Calculated properties

Formula  Symmetry  System  Theory  Remark  Result
V<sub>2</sub>SnPt<sub>2</sub>S<sub>10</sub>  Cm, monoclinic  lattice parameters set to V<sub>2</sub>SnPt<sub>2</sub>Se<sub>10</sub> values  HSE06+D3(BJ)  -  computed VBM–CBM gap 0.00 eV
pectolite (NaCa<sub>2</sub>Si<sub>3</sub>O<sub>8</sub>(OH))  -  aluminum substitutional on silicon, Wyckoff 2i, at 0.15 0.55 0.78 in direct coordinates  r2SCAN with HSE06 band edges  -  no. of unpaired e⁻ (charge 0) 1; no. of unpaired e⁻ (charge -1) 0.00
Zr<sub>2</sub>Ta<sub>2</sub>Ge<sub>3</sub>  C2/m, monoclinic  -  PET-OMAD-S (machine-learned potential)  -  Voigt–Reuss–Hill shear modulus 55.09 GPa; VRH-averaged elastic modulus E 146.5 GPa; Poisson's ratio from the Hill-averaged bulk and shear moduli 0.330; polycrystalline P-wave velocity 4.626 km/s; transverse wave speed c<sub>T</sub> in a polycrystalline solid 2.333 km/s; θ<sub>D</sub>^el 297.9 K
SrZrPt  P4/nmm, tetragonal  -  DFT (r2SCAN)  -  interband contribution to ε<sub>2</sub> at 0.5 eV 24; interband contribution to ε<sub>2</sub> at 0.75 eV 13; interband contribution to ε<sub>2</sub> at 1 eV 9.6; interband contribution to ε<sub>2</sub> at 1.25 eV 6.6; interband contribution to ε<sub>2</sub> at 1.5 eV 12; interband contribution to ε<sub>2</sub> at 2 eV 17
Ca<sub>3</sub>Sc  Pbcm, orthorhombic  -  the learned potential PET-MAD, at its own relaxed structure and not DFT's  -  volume V after geometry optimisation with a machine-learned force field 38.52 Å³/atom; formation energy ΔE<sub>f</sub> with structures relaxed and evaluated by a machine-learned interatomic potential 0.019 eV per atom; MLIP energy above competing phases (MLIP-relaxed structures) 19 meV per atom
Zr<sub>2</sub>Cu deposited on diamond (111)  -  -  r2SCAN with HSE06 band edges  this method failed its lab check  electron barrier height 3.90 eV; hole barrier height 1.40 eV
Ca4N2ClI  R-3m  +2.4% biaxial strain in the (11-20) plane, other dimensions held  DFT (PBEsol)  -  E(ε) − E(0) 9.702 meV per atom; average in-plane stress (σ<sub>xx</sub> + σ<sub>yy</sub>)/2 (tensile > 0) 3.020 GPa
Li6Mg6In6Te17Se  P1  -  DFT (r2SCAN)  -  magnetic moment per atom 0.00 μB/atom
SrS  Pm-3m, cubic  at 3 GPa  hybrid DFT (HSE06)  -  effective mass of electrons 0.35 m₀
Mg<sub>2</sub>CdCl<sub>6</sub>  C2/m, monoclinic  -  r2SCAN+rVV10  -  E<sub>exf</sub> 11.4 meV/Å^2; E<sub>exfoliation</sub> 45 meV per atom; depth of the monolayer valence band maximum below the vacuum level 8.30 eV; single-layer electron affinity 3.08 eV
chalcopyrite InGaP<sub>2</sub>  -  inner-shell 2p electrons of Ga atoms, reference: gallium, in space group 64  DFT (r2SCAN)  -  E<sub>B</sub> measured from E<sub>VBM</sub> 1116.44 eV; BE shift 0.04 eV; core-level binding energy shift due to initial-state effects -0.63 eV; core-hole screening contribution to the binding energy shift 0.67 eV
Na<sub>2</sub>H<sub>2</sub>Ni<sub>3</sub>P<sub>2</sub>O<sub>10</sub>  P-1, triclinic  sulfur substitutional on oxygen (site 3 of 4), substituted fraction x = 1/20  HISS  -  computed largest gap near E<sub>F</sub> 5.265 eV; computed electronic gap between occupied and empty levels 5.265 eV; net magnetic moment of the simulation cell (spin only) 12 Bohr magnetons; highest spin moment of any atom 1.768 Bohr magnetons
Pb<sub>2</sub>CmSbO<sub>6</sub>  C2/c, monoclinic  121Sb Mössbauer spectroscopy  DFT (r2SCAN)  -  Sb isomer shift relative to InSb 7.93 mm/s; Sb quadrupole coupling constant -1.70 mm/s; EFG V<sub>zz</sub> (Sb) 3.88 ×10²¹ V/m²; asymmetry parameter of the electric field gradient at Sb 0.28
SnGeTe<sub>2</sub>  R3m, rhombohedral  antimony substitutional on tin  r2SCAN+rVV10 with HSE06 band edges  -  acceptor ionization energy (0/-) 0.01 eV; acceptor level (0/-) below E<sub>c</sub> 0.27 eV
ZrNb<sub>7</sub>In<sub>20</sub>  Amm2, orthorhombic  -  DFT (r2SCAN)  -  enthalpy of formation -0.17 eV per atom
Co<sub>3</sub>Ni<sub>4</sub>Pt<sub>4</sub>  Immm, orthorhombic  -  DFT (r2SCAN)  -  cobalt 3d occupation number per atom 7.6; band center ε_3d − E<sub>F</sub> of occupied Co states -2.77 eV; nickel 3d occupation number per atom 8.8; band center ε_3d − E<sub>F</sub> of occupied Ni states -2.13 eV; platinum 5d occupation number per atom 9.0; band center ε_5d − E<sub>F</sub> of occupied Pt states -3.94 eV